DFT results

1. V3MoCr4 (No. 47): r²SCAN logarithmic volume derivative of the magnetic moment 4.60, hydrostatic bulk modulus 149 GPa
2. Tl2PdSe2 (No. 55), conduction electrons: HSE06 + spin-orbit coupling maximum power factor divided by relaxation time at 300 K 31 ×10¹⁰ W/(m K² s), maximum power factor divided by relaxation time at 600 K 73 ×10¹⁰ W/(m K² s), maximum power factor divided by relaxation time at 900 K 99 ×10¹⁰ W/(m K² s)
3. rock-salt ZrN (Fm-3m): r²SCAN single-axis rms displacement u_rms (Zr, 298 K) 0.056 Å, single-axis rms displacement u_rms (N, 298 K) 0.063 Å
4. RbTl2VSe4 (No. 121): r²SCAN+rVV10 EFG Vzz (Rb) -4.42 ×10²¹ V/m², asymmetry parameter of the electric field gradient at Rb 0.00, modulus of the rubidium nuclear quadrupole coupling e²Qq/h 14.3 MHz, maximum rubidium nuclear quadrupole resonance (NQR) frequency 7.13 MHz, EFG Vzz (Tl) -13.7 ×10²¹ V/m², asymmetry parameter of the electric field gradient at Tl 0.29
5. YIr2Ge4 (No. 62): r²SCAN electron occupation of the 4p subshell per germanium atom 2.6, Ge 4p-band center vs. EF (occupied states) -4.10 eV
6. Ir9HgAl8 (No. 129): r²SCAN mass density 14.25 g/cm^3, formation energy with respect to competing phases 38 meV atom⁻¹, cohesive energy per atom 6.06 eV/atom, electronic density of states at the Fermi level N(EF) 0.19 per eV per atom
7. 4H-silicon carbide, migration of the O_C–V_C pair, q = +2: r²SCAN (remark: this method missed its lab check) migration barrier in the (0 0 1) plane 4.14 eV
8. delafossite AgFeO2 (R-3m): r²SCAN+U magnetization M 0.00 μB per atom
9. Ni3CrMo2O12 (No. 2): r²SCAN+D4 largest local moment 1.61 Bohr magnetons, spontaneous magnetization 0.00 T, magnetic energy difference ΔE = E_other − EFM (lowest-energy other order) -11 meV per magnetic atom
10. Zn2GeSiP4 (No. 82): r²SCAN (remark: signs depend on the cell's orientation) electronic part of the linear electro-optic coefficient r63 -2.70 pm/V, electronic part of the linear electro-optic coefficient r41 -2.65 pm/V, electronic part of the linear electro-optic coefficient r51 0.28 pm/V, electronic part of the linear electro-optic coefficient r13 0.29 pm/V
11. Ti3IrO (No. 63): r²SCAN C11 352 GPa, C12 152 GPa, C13 107 GPa, C22 308 GPa, C23 165 GPa, C33 358 GPa
12. MgTaCoRu (F-43m): r²SCAN CIE L* 77, redness (a*) 2, CIELAB b* 2, C* value in CIELAB color space 3
13. Rb3K2CuAs2 (No. 166): r²SCAN+rVV10 E_hull 0.0 meV atom⁻¹, cohesive energy per atom 2.28 eV/atom, mass density 3.57 g/cm^3
14. LaPtAlSi2 (I4mm): GGA-PBEsol (remark: without LO-TO splitting) top zone-centre optical mode 377 1/cm
15. Cu2ZnSnO4 (No. 12), temperature: 600, bands: hse06, doping: 21: Boltzmann transport at a constant relaxation time (r²SCAN's bands fitted to HSE06's, with spin-orbit coupling) p-type PF_max (600 K, τ = 10 fs) 65.8 μW/(cm K²), p-type PF_max (best axis, 600 K, τ = 10 fs) 91.7 μW/(cm K²), p-type PF_best/PF_worst at 600 K and the optimal doping for the best axis 6.3
16. RbK2Al3F12 (R-3m): r²SCAN EFG Vzz (Rb) 3.41 ×10²¹ V/m², asymmetry parameter of the electric field gradient at Rb 0.00, modulus of the rubidium nuclear quadrupole coupling e²Qq/h 11.0 MHz, maximum rubidium nuclear quadrupole resonance (NQR) frequency 5.51 MHz, EFG Vzz (K) -1.91 ×10²¹ V/m², asymmetry parameter of the electric field gradient at K 0.00